TiCl3 (C2/m); r²SCAN+U+rVV10; exfoliation energy 11.5 meV/Å²; exfoliation energy 47 meV/atom; exfoliation energy from a more stable stacking 11.9 meV/Å²; monolayer ionization potential 6.64 eV
ZnRe2O8 (P-3m1); r²SCAN+rVV10; exfoliation energy 27.6 meV/Å²; exfoliation energy 71 meV/atom; monolayer ionization potential 9.16 eV
Pd2PtSe6 (C2/m); r²SCAN+rVV10; exfoliation energy 20.7 meV/Å²; exfoliation energy 81 meV/atom; exfoliation energy from a more stable stacking 26.3 meV/Å²
PdBrCl3 (P1); r²SCAN+rVV10; exfoliation energy 14.6 meV/Å²; exfoliation energy 76 meV/atom; work function difference ΔΦ between the two faces of the monolayer 0.11 eV; monolayer thickness between outermost atomic centers 3.48 angstrom
Mg(H2PO4)2·2H2O (P21/c); r²SCAN+rVV10; exfoliation energy 32.3 meV/Å²; exfoliation energy 65 meV/atom; exfoliation energy E_exf with the layer frozen at its bulk geometry 63.6 meV/Å²; monolayer ionization potential 7.28 eV
Ba3N2 (P-3m1); r²SCAN+rVV10; exfoliation energy 21.7 meV/Å²; exfoliation energy 59 meV/atom; density of states D(EF) of the free-standing layer 0.58 per eV per atom; Φ_monolayer 2.21 eV; net magnetisation M of the isolated layer 0.06 μB per formula unit
TiVSe4 (P2/m); r²SCAN+rVV10; exfoliation energy 22.5 meV/Å²; exfoliation energy without dispersion correction 5.21 meV/Å²
PaS2 (P-3m1); r²SCAN+rVV10; exfoliation energy 15.6 meV/Å²; exfoliation energy without dispersion correction 2.3 meV/Å²
BaC2S2O6F6 (C2/c); r²SCAN+rVV10; exfoliation energy 9.4 meV/Å²; exfoliation energy 13 meV/atom; monolayer ionization potential 8.10 eV; electron affinity of an isolated layer 0.84 eV; monolayer thickness between outermost atomic centers 8.71 angstrom
SrFeP (P4/nmm); r²SCAN+rVV10; exfoliation energy 63.0 meV/Å²; exfoliation energy 155 meV/atom; density of states D(EF) of the free-standing layer 0.73 per eV per atom; Φ_monolayer 3.31 eV; monolayer thickness between outermost atomic centers 5.45 angstrom
SnTe2 (P-3m1); r²SCAN+rVV10; exfoliation energy 18.9 meV/Å²; exfoliation energy without dispersion correction 4.64 meV/Å²
C8H7CdFO6 (P-1); r²SCAN+rVV10; exfoliation energy 20.3 meV/Å²; exfoliation energy 19 meV/atom; monolayer ionization potential 5.89 eV; electron affinity of an isolated layer 1.91 eV